Calculated properties

AuCu3-type Pb3La / r²SCAN / νH 0.305 / aggregate compressional wave velocity VP 2.836 km/s / transverse wave speed cT in a polycrystalline solid 1.502 km/s / Debye temperature from elastic constants 160.4 K
cubic Nb3HfC4 (No. 221) / LDA / νH 0.210 / aggregate compressional wave velocity VP 8.098 km/s / transverse wave speed cT in a polycrystalline solid 4.905 km/s / Debye temperature from elastic constants 723.9 K
cubic CoCaNaH6 (No. 216) / LDA / νH 0.219 / aggregate compressional wave velocity VP 6.061 km/s / transverse wave speed cT in a polycrystalline solid 3.634 km/s / Debye temperature from elastic constants 581.0 K